Calculated properties

With PBEsol, we obtain for In2GaPAs2 (space group I-4m2) a volume of the unit cell (12 atoms) of 304.6 Å³.
Calculations on Bi4P2Se3 (space group P-3m1, #164) with r2SCAN+D4 yield a volume of the unit cell (Z = 1) of 244.9 Å³.
With PBEsol, we obtain for Hf4ZrSc3Al12 (space group P1, #1) a volume of the unit cell (20 atoms) of 364.0 Å³ and a volume per atom of 18.20 Å³.
With r²SCAN, we obtain for LiY4Al3 (space group Im-3m) a volume of the unit cell (16 atoms) of 381.1 Å³.
With r²SCAN, we obtain for Co2TlAs2 (space group I4/mmm, #139) a volume of the unit cell (Z = 2) of 191.4 Å³ and a volume per atom of 19.14 Å³.
Calculations on B-type Y2O3 with PBE yield a volume of the unit cell of 419.3 Å³ and a number of atoms in the cell of 30.
With r²SCAN, we obtain for Re3Al2B (space group P4132, #213) a volume of the unit cell of 313.2 Å³ and a number of atoms in the cell of 24.
Calculations on Cs4Ca4SbPAs2 (space group I4mm) with PBEsol yield a volume of the unit cell (24 atoms) of 883.1 Å³ and a volume per atom of 36.80 Å³.
With vdW-DF-cx, we obtain for LiAlO2 (space group P41212) a volume of the unit cell of 169.8 Å³ and a number of atoms in the cell of 16.
With PBEsol, we obtain for Ag2PbSeTe2 (space group Cmc21, #36) a volume of the unit cell (24 atoms) of 757.8 Å³.
Calculations on 3R-MoTe2 with optB88-vdW yield a volume of the unit cell (hexagonal axes, 9 atoms) of 237.1 Å³.
Calculations on W2Nb2GeSi7 (space group P4mm) with HSE12 yield a volume of the unit cell of 168.4 Å³, a number of formula units Z of 1 and a volume per atom of 14.04 Å³.
Calculations on Ni4Ga3Al (space group R3, #146) with PBE yield a volume of the unit cell (hexagonal axes) of 303.1 Å³ and a number of formula units Z of 3.
With PBEsol, we obtain for CdZn3SeSTe2 (space group Cm) a volume of the unit cell of 410.0 Å³ and a number of formula units Z of 2.
With PBEsol, we obtain for BaPdGe2 (space group R-3m, #166) a volume of the unit cell (hexagonal axes, 12 atoms) of 277.5 Å³ and a volume per atom of 23.13 Å³.
Calculations on Mn3As2 (space group P42/nmc) with r2SCAN+rVV10 yield a volume of the unit cell of 203.2 Å³, a number of formula units Z of 2 and a volume per atom of 20.32 Å³.
Calculations on ScCr4N5 (space group I4/m, #87) with r2SCAN+rVV10 yield a volume of the unit cell (20 atoms) of 186.0 Å³.
Calculations on K5Co2S6 (space group C2/m, #12) with PBE yield a volume of the unit cell of 769.9 Å³ and a number of atoms in the cell of 26.
Calculations on Sr6ZrO8 (space group Fm-3m, #225) with r²SCAN yield a volume of the unit cell of 1044 Å³, a number of formula units Z of 4 and a volume per atom of 17.40 Å³.
With PET-MAD-S 1.6 (machine-learned potential), we obtain for GaIn2BN4 (space group Pm, #6) a volume of the unit cell (8 atoms) of 96.05 Å³.
With r²SCAN, we obtain for NP-LaPtSn a volume of the unit cell of 290.0 Å³, a number of atoms in the cell of 12 and a volume per atom of 24.17 Å³.
With optB88-vdW, we obtain for Ni7Hg (space group Fm-3m, #225) a volume of the unit cell of 387.3 Å³, a number of atoms in the cell of 32 and a volume per atom of 12.10 Å³.
With MACE-MPA-0 (machine-learned potential), we obtain for HfNiGe5 (space group P4/mmm, #123) a volume of the unit cell of 126.1 Å³ and a number of formula units Z of 1.
With rev-vdW-DF2, we obtain for Nb2Se (space group P4/nmm, #129) a volume of the unit cell (6 atoms) of 113.5 Å³.